Calculated properties

| Formula | Symmetry | Functional | Result |
|---|---|---|---|
| Li10B14O25Cl2 | F23 | r2SCAN | α_e 4.31; E_b (electron polaron) 395 meV; electron polaron effective mass 5.0 m_e; hole Fröhlich coupling constant 9.12; effective longitudinal optical phonon frequency 86 meV |
| SrGa2Sb2 | R-3m | r2SCAN+rVV10 | Sr 4d contribution to N(E_F) in states per eV per Sr atom 0.011; Ga 4s contribution to N(E_F) in states per eV per Ga atom 0.013; Ga 4p contribution to N(E_F) in states per eV per Ga atom 0.001; Sb 5s contribution to N(E_F) in states per eV per Sb atom 0.002; Sb 5p contribution to N(E_F) in states per eV per Sb atom 0.014 |
| Ca3Pd8Au | R3m | r2SCAN | DOS at the Fermi level (SOC included) 0.60 per eV per atom |
| YLa2Ga3 | P4/mmm | HSE06 | lowest ω_opt(Γ) (< 0 if imaginary) 69.40 1/cm |
| YCoGe2 | Cmcm | r2SCAN | ω_p 4.6 eV; Fermi velocity v_F (rms) 0.59 ×10⁶ m/s; electronic density of states N(E_F) for both spin directions 0.42 per eV per atom; dimensionless electron–phonon coupling (EPC) strength λ 0.41; transport electron-phonon coupling constant 0.40; λ_tr-weighted median phonon energy 15 meV |
| YPtCuIn | F-43m | r2SCAN | Re(ε) at 633 nm -9.1; absorptive part ε_2 of the complex permittivity for 633 nm light 8.7 |
| La2IrGa7 | P-4m2 | r2SCAN | La 5d contribution to N(E_F) in states per eV per La atom 0.51; La 4f contribution to N(E_F) in states per eV per La atom 0.093; Ir 5d contribution to N(E_F) in states per eV per Ir atom 0.72; Ga 4s contribution to N(E_F) in states per eV per Ga atom 0.044; Ga 4p contribution to N(E_F) in states per eV per Ga atom 0.19 |
| Mg8Pd2Si | C2/m | r2SCAN | width of the energy range where the principal components of Re ε differ in sign 0.00 eV; ⟨ε_2^inter⟩ (800–2500 nm) 42 |